Computed values

In₂AlAs₂Sb (I4̄m2)
functional: PBEsol
shear modulus (VRH average): 26.10 GPa
Hill-averaged Young's modulus: 67.56 GPa
C11: 96.14 GPa
C12: 27.85 GPa
C13: 42.70 GPa
C33: 73.65 GPa

Hg₃Mg₆Se₄S₂Te₃ (Cm)
functional: r2SCAN+D3(BJ)
remark: doubtful: it includes the strain energy of another functional's geometry
formation enthalpy: -0.99 eV/atom

Sc₂MnSi₃ (P6₃/mmc)
functional: r2SCAN + spin-orbit coupling
m_orb(Sc) for M ∥ c: -0.001 μ_B
orbital contribution to the Sc magnetic moment with spins oriented along the a axis: -0.003 μ_B

BaCaBi (I4/mmm)
functional: r2SCAN+rVV10
abs(CQ) for Ca: 0.731 MHz
Ca NQR frequency ν_NQR (highest line): 0.156 MHz
EFG Vzz (Bi): 0.34 ×10²¹ V/m²
(Vxx − Vyy)/Vzz at the Bi site: 0.00
abs(CQ) for Bi: 3.45 MHz
Bi NQR frequency ν_NQR (highest line): 0.576 MHz

HgInGaCl₄ (C2/m)
functional: r2SCAN+rVV10
occupied Ga 4s band center relative to the valence band maximum: -9.32 eV
number of 4p electrons per gallium atom in filled states: 1.5
number of 3p electrons per chlorine atom in filled states: 5.4
occupied Cl 3p band center relative to the valence band maximum: -3.05 eV

In₃Ga₄Ge₂ (P6̄2m)
functional: r2SCAN
ρλ figure of merit along the worst transport axis: 13.8 ×10⁻¹⁶ Ω m²

benjaminite Ag₃Bi₇S₁₂
functional: r2SCAN
atomic volume: 24.6 A^3/atom

ordered Mo₀.₂₅W₀.₇₅ (Immm)
functional: optB88-vdW
lowest ω_opt(Γ) (< 0 if imaginary): 121.8 cm^-1

AuNi₂In₂ (I4mm)
functional: optB88-vdW
remark: doubtful: it includes the strain energy of another functional's geometry
formation enthalpy: 0.12 eV/atom

LaZn₂GaAl (Imm2)
functional: MACE-MPA-0 (machine-learned potential)
atomic volume: 20.1 A^3/atom

Y₃GaTe₂ (Immm)
functional: r2SCAN+rVV10
density of states at the Fermi level with spin-orbit coupling: 0.25 per eV per atom

Mn₄FeGa (Cmmm)
functional: r2SCAN
atomic volume: 13.6 A^3/atom

Ba₂LuSbO₆ (Fm3̄m), (100) slab, O termination above 2 Ba, from the bulk band edges
functional: r2SCAN
conduction band minimum below the vacuum level: -0.14 eV

K₂PbNi(NO₂)₆ (Fm3̄)
functional: r2SCAN+U
opposite-spin valence band edge below the VBM: 0.61 eV
energy separation between the spin-up and spin-down conduction band minima: 0.08 eV

Zr₃IrPd₂ (Cmmm)
functional: r2SCAN
theoretical electronic band gap Eg with SOC included: 0.00 eV

tetragonal Ga₂AsP(112) [zincblende (110)] deposited on tetragonal AlGaAs₂(100) [zincblende (110)], coincidence cell 4
functional: HSE06
remark: not checked against measurements
ΔEv (Ga₂AsP relative to AlGaAs₂): 0.04 eV
ΔEc (Ga₂AsP relative to AlGaAs₂): 0.04 eV

Pt₂NiRu₃ (R3m), in the Pt₂NiAl₃ lattice
functional: HSE06
theoretical energy band gap: 0.00 eV

NaBa₄B₁₀O₁₈ClF₂ (P2₁/c)
functional: r2SCAN
electron DOS mass mde: 0.80 m_e
NC (300 K): 1.8e+19 cm^-3
energy offset of the second conduction band from the first: 0.28 eV
valence-band hole effective mass: 5.9 m_e
valence-band density-of-states effective mass: 6.2 m_e
hole effective density of states (Nv) at 300 K: 3.9e+20 cm^-3

PrRuGe (P4/nmm)
functional: r2SCAN
reflectance at 450 nm: 45 %
reflectance at 550 nm: 50 %
reflectance at 633 nm: 45 %
reflectance at 650 nm: 44 %

KAgUSe₃ (Cmcm)
functional: r2SCAN+rVV10
energy above hull (E_hull): 0.0 meV/atom
crystal binding energy relative to isolated atoms: 4.30 eV/atom
density: 6.33 g/cc

tetragonal Sr₂MgWO₆, H interstitial defect (Hᵢ)
functional: r2SCAN with HSE06 band edges
remark: further charges may be stable
300 K emission peak width (FWHM) for capture of a VBM hole by the 0 charge state: 0.69 eV

NiSbTe (P3m1)
functional: BEEF-vdW
atomic volume: 23.9 A^3/atom

SrMgV(PO₄)₂ (P1̄), at a temperature of 600 K
functional: r2SCAN+U
lattice component of thermal conductivity (κl): 1.6 W/(m K)
isotopically pure lattice thermal conductivity: 1.6 W/(m K)
κ_lat (grain size 100 nm): 1.4 W/(m K)
phonon thermal diffusivity: 0.52 mm²/s
volumetric specific heat at constant volume: 3.00 MJ/(m³ K)
mode-heat-capacity-weighted average anharmonic linewidth as a percentage of frequency: 5.5

CsAgUTe₃ (Cmcm)
functional: r2SCAN+rVV10
U spin moment magnitude (with SOC): 2.05 μ_B